Computed values

* Sc3Ir4Al8 (Fm-3m): r2SCAN C11 240 GPa, C12 120 GPa, C44 109 GPa
* Sr6PtAg2N (P2_1/c): r2SCAN platinum 5d occupation number per atom 9.6, platinum 5d band centre (filled states only, Fermi level at zero) -2.72 eV, silver 4d occupation number per atom 9.9, silver 4d band centre (filled states only, Fermi level at zero) -4.79 eV, nitrogen 2p occupation number per atom 4.9, nitrogen 2p band centre (filled states only, Fermi level at zero) -1.79 eV
* YPuO4 (P4/mmm): r2SCAN E_hull 39 meV atom⁻¹, atomization energy per atom 6.60 eV/atom, calculated density 8.80 g/cc, ΔEf with SOC -3.527 eV/atom
* CoMoPoO6 (P2_12_12): r²SCAN+U+rVV10 E_hull 32 meV atom⁻¹, calculated density 6.56 g/cc, ΔEf with SOC -1.475 eV/atom
* LaIrSbO6 (P312): r2SCAN minimum antimony–oxygen bond distance d_min 2.00 Å, minimum iridium–oxygen bond distance d_min 2.01 Å, minimum lanthanum–oxygen bond distance d_min 2.45 Å
* CdMn2SnO6 (R3): PBEsol lowest zone-centre optic mode frequency (negative when imaginary) 111.9 cm^-1
* Zr2VBi (I4/mcm): r2SCAN largest atomic magnetic moment 2.37 Bohr magnetons, volume magnetization μ0M 0.00 T, abs((N_↑ − N_↓)/(N_↑ + N_↓)) at EF 0.00 %, energy change from FM to the most stable non-FM ordering -232 meV per magnetic atom
* cubic PrMg(110) on orthorhombic AgCd2GaS4(100): r²SCAN+rVV10 with HSE06 band edges (remark: this method failed a lab check: a barrier's change between two metals on one substrate; 4f levels left out) ΦBn 0.06 eV, ΦBp 2.17 eV